r2SCAN gives NiNbP2 [Pnma, no. 62] a total magnetic moment of 0.00 μB per formula unit.
vdW-DF-cx gives Au2Hf [I4/mmm, no. 139] a total magnetic moment of 0.00 μB per formula unit.
HSE06 gives P3NO9 [Cc, no. 9] a total magnetic moment of 0.00 μB per formula unit.
r2SCAN gives PtFeW2 [P4/mmm, no. 123] a total magnetic moment of 0.00 μB per formula unit.
r2SCAN predicts that SnCr2Tl2S6 [P-31m, no. 162] has a total magnetic moment of 0.00 μB per formula unit.
r2SCAN predicts that Ni2MnAl [I4/mmm] has a total magnetic moment of 4.83 μB per formula unit.
vdW-DF-cx predicts that As2TeSe2 [R-3m, no. 166] has a total magnetic moment of 0.00 μB per formula unit.
r2SCAN gives Ga2ZnGeAs4 [I-4, no. 82] a total magnetic moment of 0.00 μB per formula unit.
r2SCAN+rVV10 predicts that TlNa3Cl4 [Pm-3m, no. 221] has a total magnetic moment of 0.00 μB per formula unit.
r2SCAN+U gives KCr(PO4)F [Pna21] a total magnetic moment of 3.00 μB per formula unit.
r2SCAN+rVV10 predicts that Ga2Nb3 [P4/mbm, no. 127] has a total magnetic moment of 0.00 μB per formula unit.
r2SCAN gives La5Ge3 [P6_3/mcm, no. 193] a total magnetic moment of 2.60 μB per formula unit.
r2SCAN predicts that HgAgSI [I2_12_12_1, no. 24] has a total magnetic moment of 0.00 μB per formula unit.
r2SCAN predicts that NaVO4H2 [P2_12_12_1, no. 19] has a total magnetic moment of 0.00 μB per formula unit.
r2SCAN predicts that Al4NiYSi2 [R-3m, no. 166] has a total magnetic moment of 0.00 μB per formula unit.
r2SCAN predicts that Ba2Tl2GeSe5 [P-1, no. 2] has a total magnetic moment of 0.00 μB per formula unit.
r2SCAN predicts that Cu2Mo3Se4 [P-1] has a total magnetic moment of 0.00 μB per formula unit.
r2SCAN predicts that PdCo6Cu [Amm2, no. 38] (remark: another spin order may be lower) has a total magnetic moment of 11.65 μB per formula unit.
r2SCAN predicts that WY2O6 [Ccce, no. 68] has a total magnetic moment of 0.00 μB per formula unit.
r2SCAN gives Cu3Au-type Mn3Sb a total magnetic moment of 3.19 μB per formula unit.
PBEsol predicts that Al3Ga2CuTiHf [Pmm2, no. 25] has a total magnetic moment of 0.00 μB per formula unit.
r2SCAN predicts that Ti3B2 [Pmn2_1, no. 31] has a total magnetic moment of 0.00 μB per formula unit.
PBEsol predicts that AlMg4Sc3 [P4mm, no. 99] has a total magnetic moment of 0.00 μB per formula unit.
r2SCAN predicts that ZnAlON [Pmc21] has a total magnetic moment of 0.00 μB per formula unit.
r2SCAN predicts that Au2Sb4Te3 [P-3m1, no. 164] has a total magnetic moment of 0.00 μB per formula unit.
r2SCAN+U predicts that Ga2CoO5 [R-3m, no. 166] has a total magnetic moment of 0.00 μB per formula unit.
r2SCAN+rVV10 gives Ag2Be2SnS5 [Pna21] a total magnetic moment of 0.00 μB per formula unit.
r2SCAN predicts that MnMgCd6S4Se4 [P2/m, no. 10] (remark: another spin order may be lower) has a total magnetic moment of 5.00 μB per formula unit.
r2SCAN gives V6Si5 [Ibam, no. 72] a total magnetic moment of 1.31 μB per formula unit.
PBEsol gives MnIrCo4 [F-43m] (remark: another spin order may be lower) a total magnetic moment of 11.06 μB per formula unit.
r2SCAN predicts that Al4Ni15V [R-3m, no. 166] has a total magnetic moment of 2.66 μB per formula unit.
r2SCAN gives ZnNi3CaGe [P-62m, no. 189] a total magnetic moment of 0.00 μB per formula unit.